DFT results

compound & symmetry & theory & calculated difference between the minimum direct gap and the fundamental gap with the TASK functional [eV] \\
\hline
Mo2 O11 Ta2 & R-3m & TASK & 0.00 \\
Cu1 Lu1 S2 & P3m1 & TASK & 0.80 \\